| Compound | Space group | System | Method | Remark | Result | measured |
|---|---|---|---|---|---|---|
| La3IrZn3 | C2/m | - | DFT (r2SCAN) | - | ΔE_hull 61 meV per atom; cohesive energy (E_coh) 3.80 eV atom⁻¹; N(E_F) 0.82 per eV per atom; bare linear specific-heat coefficient γ_b 13.58 mJ/(mol K²); volumetric mass density 7.75 g/cm^3; spin-orbit-corrected formation energy per atom -0.457 eV atom⁻¹ | - |
| SrCa14Y | Amm2 | - | DFT (r2SCAN) | - | ΔE_hull 30 meV per atom; cohesive energy (E_coh) 2.16 eV atom⁻¹; N(E_F) 0.76 per eV per atom; bare linear specific-heat coefficient γ_b 28.8 mJ/(mol K²); volumetric mass density 1.77 g/cm^3 | - |
| Co3CuAl4 | P2/m | +2.4% uniaxial strain parallel to [001] | PBEsol+DMFT | - | electronic specific heat coefficient C_el/T 14.808 mJ/(mol K²) | - |
| Ni2CuAl | Pmmm | - | PET-OMAD-S (machine-learned potential) | - | frequency of the lowest Γ-point optical mode (negative values denote imaginary frequencies) 182.6 1/cm; α_V/3 (300 K) 12.16 ppm/K; thermodynamic Grüneisen parameter γ_th at 300 K 1.880; molar heat capacity at constant pressure and 300 K 92.12 J/(mol K); entropy at 298.15 K 106.28 J/(mol K) | - |
| Mo3AlGa2Sb3 | Fmm2 | biaxially strained by -2.4% in the (100) plane, cell otherwise fixed | PBEsol+DMFT | - | electronic specific heat coefficient C_el/T 2.619 mJ/(mol K²) | - |
| amorphous silicon aluminum yttrium oxide (Al/(Si+Al+Y) = 0.32, Y/(Si+Al+Y) = 0.2) | - | - | r2SCAN+rVV10 | a learned potential made the glass | vibrational contribution to the entropy at 300 K 1.84 k_B per atom; ZPE 92.5 meV per atom | - |
| hexagonal vanadium disilicide (VSi2) | - | - | DFT (r2SCAN) | - | ΔE_hull 0.0 meV per atom; cohesive energy (E_coh) 5.13 eV atom⁻¹; N(E_F) 0.52 per eV per atom; bare linear specific-heat coefficient γ_b 3.69 mJ/(mol K²); volumetric mass density 4.75 g/cm^3 | Sommerfeld coefficient = 6.06 mJ/(mol K²) (low-temperature specific heat), density = 4.71 g/cm³ (CrSi2 type, X-ray density) |
| Zr5GaGe3 | P63/mcm | - | DFT (r2SCAN) | - | ΔE_hull 45 meV per atom; cohesive energy (E_coh) 5.60 eV atom⁻¹; N(E_F) 0.55 per eV per atom; bare linear specific-heat coefficient γ_b 11.70 mJ/(mol K²); volumetric mass density 7.22 g/cm^3 | - |
| YScTa2Ge2 | P4mm | - | DFT (r2SCAN) | - | ΔE_hull 27 meV per atom; cohesive energy (E_coh) 5.97 eV atom⁻¹; N(E_F) 0.36 per eV per atom; bare linear specific-heat coefficient γ_b 5.04 mJ/(mol K²); volumetric mass density 8.84 g/cm^3; spin-orbit-corrected formation energy per atom -0.669 eV atom⁻¹ | - |
| Ba2Ga2Ge2As | C2/m | - | DFT (r2SCAN) | - | ΔE_hull 109 meV per atom; cohesive energy (E_coh) 3.55 eV atom⁻¹; N(E_F) 0.34 per eV per atom; bare linear specific-heat coefficient γ_b 5.60 mJ/(mol K²); volumetric mass density 5.54 g/cm^3 | - |
| Ir2VGa | I4/mmm | - | DFT (r2SCAN) | - | ΔE_hull 8 meV per atom; cohesive energy (E_coh) 5.99 eV atom⁻¹; N(E_F) 0.56 per eV per atom; bare linear specific-heat coefficient γ_b 5.24 mJ/(mol K²); volumetric mass density 15.14 g/cm^3; spin-orbit-corrected formation energy per atom -0.536 eV atom⁻¹ | - |
| CaLa4Y15 | P4/mmm | - | DFT (r2SCAN) | - | ΔE_hull 56 meV per atom; cohesive energy (E_coh) 3.92 eV atom⁻¹; N(E_F) 0.92 per eV per atom; bare linear specific-heat coefficient γ_b 43.6 mJ/(mol K²); volumetric mass density 4.58 g/cm^3 | - |
| dicalcium cuprate (Ca2CuO3) | Immm | at p = 10 GPa | PBEsol+DMFT | doubtful: the run may have ended in a false, metastable or unconverged electronic or spin state | electronic specific heat coefficient C_el/T 5.382 mJ/(mol K²) | - |
| Ca2AgGa3 | Cm | - | DFT (r2SCAN) | - | ΔE_hull 10 meV per atom; cohesive energy (E_coh) 3.12 eV atom⁻¹; N(E_F) 0.42 per eV per atom; bare linear specific-heat coefficient γ_b 6.00 mJ/(mol K²); volumetric mass density 5.13 g/cm^3 | - |
| TaPd6In | P4/mmm | - | DFT (r2SCAN) | - | ΔE_hull 0.0 meV per atom; cohesive energy (E_coh) 4.91 eV atom⁻¹; N(E_F) 0.12 per eV per atom; bare linear specific-heat coefficient γ_b 2.24 mJ/(mol K²); volumetric mass density 12.46 g/cm^3; spin-orbit-corrected formation energy per atom -0.537 eV atom⁻¹ | - |
| NbPdSi | Pnma | +2.4% (010) biaxial strain | PBEsol+DMFT | - | electronic specific heat coefficient C_el/T 4.497 mJ/(mol K²) | - |